Calculated properties

ordered Bi2Te1.5S1.5 in R3m, #160, temperature: 600, bands: hse06, doping: 20
functional: r2SCAN's bands fitted to HSE06's (with spin-orbit coupling)
bandgap of the input band structure (HSE06 with spin-orbit coupling, negative if the bands overlap): 0.06 eV

AgInTeSe in I212121, #24, temperature: 600, bands: hse06, doping: 19
functional: r2SCAN's bands fitted to HSE06's (with spin-orbit coupling)
bandgap of the input band structure (HSE06 with spin-orbit coupling, negative if the bands overlap): 0.81 eV

cubic antiperovskite Sr3SiO, temperature: 300, bands: hse06, doping: 20
functional: r2SCAN's bands fitted to HSE06's (with spin-orbit coupling)
bandgap of the input band structure (HSE06 with spin-orbit coupling, negative if the bands overlap): 0.23 eV

KInO2 (potassium indium oxide) in R-3m, #166, temperature: 600, bands: hse06, doping: 21
functional: r2SCAN's bands fitted to HSE06's (with spin-orbit coupling)
bandgap of the input band structure (HSE06 with spin-orbit coupling, negative if the bands overlap): 3.72 eV

As2S3 in P63cm, #185, temperature: 600, bands: hse06, doping: 21
functional: r2SCAN's bands fitted to HSE06's (with spin-orbit coupling)
bandgap of the input band structure (HSE06 with spin-orbit coupling, negative if the bands overlap): 2.31 eV